Computed values

DFT (r2SCAN) gives Sr2Cu3Ga5 [P-4m2] a ρ × λ (worst axis) of 56.0 ×10⁻¹⁶ Ω m².